DFT results

[r2SCAN+rVV10] C19H17N3 (P-1): mean Bader charge (C) = 0.10 e, mean Bader charge (H) = 0.06 e, mean Bader charge (N) = -0.97 e
[DFT (PBEsol)] Co3NiSc6Zn2 (I4mm): bulk modulus = 106 GPa
[SevenNet-0 (machine-learned potential)] Mo3NbTa (I4mm): volume = 16.8 Å³/atom
[G0W0@r2SCAN] Be2BrCl2CsI3Li (P1): least direct gap by G0W0 from r2SCAN = 6.69 eV, excess of the least direct gap over the band gap by G0W0 from r2SCAN = 0.02 eV
[r2SCAN meta-GGA] CaNi2AsP (I4mm): mean Bader charge (Ca) = 1.39 e, mean Bader charge (Ni) = -0.01 e, mean Bader charge (As) = -0.65 e, mean Bader charge (P) = -0.72 e
[PET-MAD-S 1.6 (machine-learned potential)] NbPt (Amm2), +1% uniaxial strain along [001]: energy relative to the unstrained cell = 0.699 meV/atom, uniaxial stress, positive in tension = 1.397 GPa
[r2SCAN+U+rVV10] TlWBr6 (C2/c): formation energy = -0.62 eV/atom
[r2SCAN+rVV10] glassy hafnium silicon zirconium oxynitride (Hf0.82Si0.13Zr0.05O0.918N0.721) (remark: a learned potential made the glass): density = 9.006 g/cm³, Young's modulus = 158.143 GPa, mean coordination of the cations = 5.725, mean bond length = 2.100 Å, formation energy = -2.701 eV/atom
[r2SCAN+rVV10] Cl4Cs2Pt (P4/mmm): energy above hull = 45 meV/atom, cohesive energy = 3.49 eV/atom, density = 4.02 g/cm³, formation energy with spin-orbit coupling = -1.641 eV/atom
[r2SCAN+rVV10] Mn5O8 (C2/m): density = 5.05 g/cm³, energy above competing phases = -8 meV/atom, cohesive energy = 5.21 eV/atom; vs expt.: density = 4.85 g/cm³ (monoclinic, 293 K)
[SCAN+rVV10] Ca2CdO6Te (R3): formation energy = -2.25 eV/atom
[r2SCAN+rVV10 with HSE06 band edges] MgCdSe2 (P3m1), Al on Mg's site, in the growth that favours it most: formation energy with Fermi level at valence band top (charge +1) = -1.47 eV, formation energy with Fermi level at valence band top (charge 0) = 0.85 eV
[r2SCAN meta-GGA] Ru3Ir2Co (P-3m1), Pt substituting for Ir, 25% Pt: density of states within about 0.4 eV of the Fermi level = 1.032 states/eV per atom, spin polarisation near the Fermi level = -5.57 %, net spin moment of the cell = 5.343 μB, largest spin moment on one atom = 2.001 μB
[r2SCAN meta-GGA] Ag3F8Zn2 (C2/m) (remark: has imaginary modes): most imaginary phonon frequency = -16 cm-1
[r2SCAN meta-GGA] MgPt8Y3 (R3m): states at the Fermi level per eV per atom of its element (Y 4d) = 0.39, states at the Fermi level per eV per atom of its element (Pt 5d) = 0.30
[r2SCAN meta-GGA] Zr2Ti3VO2 (Imm2), -3.6% uniaxial strain along [010]: volume = 14.1 Å³/atom